First-principles data

We ran SevenNet-0 (machine-learned potential) on YFe2Si2 in I4/mmm and found that its conventional cell volume is 150.0 Å³, its number of atoms in the cell is 10 and its volume per atom is 15.00 Å³.